LuZnGaO4 (R3m) by r²SCANh → calculated least direct gap 3.78 eV, calculated band gap with spin-orbit coupling 3.74 eV, density 7.46 g/cm³, energy above competing phases 40 meV/atom